First-principles data

| crystal | space group | theory | result |
|---|---|---|---|
| orthorhombic potassium holmium molybdenum oxide (KHoMo$_2$O$_8$) | Pbcn, #60 | r2SCAN | principal EFG component V$_{zz}$ at the K site 1.43 ×10²¹ V/m²; η$_Q$(K) 0.39; absolute value of eQV_zz/h at the potassium nucleus 2.09 MHz; highest ν$_{NQR}$(K) 1.07 MHz; principal EFG component V$_{zz}$ at the Mo site -8.73 ×10²¹ V/m²; η$_Q$(Mo) 0.42 |
| orthorhombic CaLaAuSi₃ | No. 69 | r2SCAN | principal EFG component V$_{zz}$ at the Ca site 0.40 ×10²¹ V/m²; η$_Q$(Ca) 0.02; absolute value of eQV_zz/h at the calcium nucleus 0.399 MHz; highest ν$_{NQR}$(Ca) 0.086 MHz; principal EFG component V$_{zz}$ at the La site 0.73 ×10²¹ V/m²; η$_Q$(La) 0.57 |
| tetragonal intermetallic V$_3$Fe | P4/mmm, #123 | r2SCAN | principal EFG component V$_{zz}$ at the Fe site -3.19 ×10²¹ V/m²; η$_Q$(Fe) 0.00 |
| orthorhombic silver hafnium sulfide (Ag$_2$HfS$_3$) | Cmce, #64 | r2SCAN | principal EFG component V$_{zz}$ at the Hf site -3.36 ×10²¹ V/m²; η$_Q$(Hf) 0.94; absolute value of eQV_zz/h at the hafnium nucleus 273 MHz; highest ν$_{NQR}$(Hf) 53.0 MHz |
| orthorhombic barium strontium gallium germanide (BaSr$_2$Ga$_2$Ge$_2$) | Immm, #71 | r2SCAN | principal EFG component V$_{zz}$ at the Ge site 5.32 ×10²¹ V/m²; η$_Q$(Ge) 0.84; absolute value of eQV_zz/h at the germanium nucleus 25.2 MHz; highest ν$_{NQR}$(Ge) 3.95 MHz |
| HfMnAl2 | Cmcm | r2SCAN | principal EFG component V$_{zz}$ at the Hf site -12.4 ×10²¹ V/m²; η$_Q$(Hf) 0.18; absolute value of eQV_zz/h at the hafnium nucleus 1007 MHz; highest ν$_{NQR}$(Hf) 215 MHz; principal EFG component V$_{zz}$ at the Mn site -3.92 ×10²¹ V/m²; η$_Q$(Mn) 0.93 |
| orthorhombic K$_2$Fe$_4$Cm$_2$O$_{11}$ | Cmmm, #65 | r2SCAN+U | principal EFG component V$_{zz}$ at the K site 1.96 ×10²¹ V/m²; η$_Q$(K) 0.38; absolute value of eQV_zz/h at the potassium nucleus 2.86 MHz; highest ν$_{NQR}$(K) 1.46 MHz |
| orthorhombic francium copper antimonide (Fr$_2$CuSb) | Cmcm, #63 | r2SCAN+rVV10 | principal EFG component V$_{zz}$ at the Sb site -1.14 ×10²¹ V/m²; η$_Q$(Sb) 0.16; absolute value of eQV_zz/h at the antimony nucleus 14.9 MHz; highest ν$_{NQR}$(Sb) 4.45 MHz |
| Tl2ThBr4Cl2 | C2/m | r2SCAN+rVV10 | principal EFG component V$_{zz}$ at the Tl site -4.48 ×10²¹ V/m²; η$_Q$(Tl) 0.09; principal EFG component V$_{zz}$ at the Th site -16.7 ×10²¹ V/m²; η$_Q$(Th) 0.67; absolute value of eQV_zz/h at the thorium nucleus 1259 MHz; highest ν$_{NQR}$(Th) 352 MHz |
| monoclinic thallium bismuth copper chloride (TlBiCuCl$_6$) | C2, #5 | r2SCAN+U+rVV10 | principal EFG component V$_{zz}$ at the Cu site -15.2 ×10²¹ V/m²; η$_Q$(Cu) 0.02; absolute value of eQV_zz/h at the copper nucleus 81.1 MHz; highest ν$_{NQR}$(Cu) 40.5 MHz |
| orthorhombic B4 Fe2 Ir2 Rh1 Y2 | Fmmm, #69 | r2SCAN | principal EFG component V$_{zz}$ at the Y site -8.27 ×10²¹ V/m²; η$_Q$(Y) 0.41; principal EFG component V$_{zz}$ at the Rh site 5.70 ×10²¹ V/m²; η$_Q$(Rh) 0.93 |
| MoB2 | P63/mmc | r2SCAN | principal EFG component V$_{zz}$ at the Mo site -4.45 ×10²¹ V/m²; η$_Q$(Mo) 0.00; absolute value of eQV_zz/h at the molybdenum nucleus 2.37 MHz; highest ν$_{NQR}$(Mo) 0.710 MHz |
| hexagonal Cm(BF$_4$)$_3$ | P6$_3$/m, #176 | r2SCAN | principal EFG component V$_{zz}$ at the B site -1.01 ×10²¹ V/m²; η$_Q$(B) 0.01; absolute value of eQV_zz/h at the boron nucleus 0.990 MHz; highest ν$_{NQR}$(B) 0.495 MHz |
| antiperovskite Sc$_3$SnC | - | r2SCAN | principal EFG component V$_{zz}$ at the Sc site -11.1 ×10²¹ V/m²; η$_Q$(Sc) 0.00; absolute value of eQV_zz/h at the scandium nucleus 59.0 MHz; highest ν$_{NQR}$(Sc) 12.6 MHz; principal EFG component V$_{zz}$ at the Sn site 0.00 ×10²¹ V/m²; principal EFG component V$_{zz}$ at the C site 0.00 ×10²¹ V/m² |
| orthorhombic copper platinum silicide (Cu$_2$PtSi) | Imm2, #44 | r2SCAN | principal EFG component V$_{zz}$ at the Si site 1.06 ×10²¹ V/m² |
| hexagonal rhodium indium tin boride (Rh$_6$In$_2$Sn$_3$B$_2$) | P$\bar{6}$2m, #189 | r2SCAN | principal EFG component V$_{zz}$ at the Sn site -15.8 ×10²¹ V/m²; η$_Q$(Sn) 0.83 |